[r2SCAN meta-GGA] SrMg2In2 (I4/mmm) (remark: metallic, and in good metals electrons carry most of the heat): ratio of bulk modulus to shear modulus = 2.39, longitudinal sound velocity = 3.73 km/s, transverse wave speed cT = 1.93 km/s, average speed of sound = 2.17 km/s, Debye temperature TD = 212 K, theoretical minimum κL = 0.46 W m⁻¹ K⁻¹
[r²SCAN+rVV10] Li₃ErY₂Te₆ (No. 12) (remark: 4f levels left out): calculated bandgap energy = 1.3 eV
[HISS] Cu2SnS3 (Imm2), +2% biaxial strain in the (001) plane, other dimensions held (remark: doubtful): calculated bandgap energy = 1.1 eV
[r²SCAN+rVV10] La₅Bi₄S (No. 71): g(EF) = 0.31 per eV per atom
[r2SCAN meta-GGA] AuHf4N3 (P63/mmc): ε2^inter(0.5 eV) = 98, ε2^inter(0.75 eV) = 70, ε2^inter(1 eV) = 54, ε2^inter(1.25 eV) = 28, ε2^inter(1.5 eV) = 26, ε2^inter(2 eV) = 14
[r²SCAN with HSE06 band edges] Bi₂(SO₄)(TeO₃)₂ (No. 15), tellurium-site vacancy (VTe), in the growth regime where the defect forms most readily (remark: further charges may be stable): formation energy E_f of the defect with charge +2 for a Fermi level at the top of the valence band = 1.53 eV, formation energy E_f of the defect with charge +1 for a Fermi level at the top of the valence band = 2.50 eV, formation energy E_f of the defect with charge 0 for a Fermi level at the top of the valence band = 4.02 eV, formation energy E_f of the defect with charge -1 for a Fermi level at the top of the valence band = 6.50 eV, formation energy E_f of the defect with charge -2 for a Fermi level at the top of the valence band = 8.59 eV, formation energy E_f of the defect with charge -3 for a Fermi level at the top of the valence band = 11.12 eV
[HSE06 hybrid DFT] HfIrCuSn (No. 119): calculated minimum direct energy gap = 1.395 eV
[r2SCAN meta-GGA] scandium monogermanide (ScGe) (No. 141): root mean square electron velocity on the Fermi surface = 0.29 ×10⁶ m/s, ω_log = 19 meV, Allen–Dynes root-mean-square phonon frequency ω2 = 22 meV, λ⟨ω²⟩ = 200 meV², phonon energy at 50% of the integrated e-ph coupling strength λ = 20 meV, ħω_max = 33 meV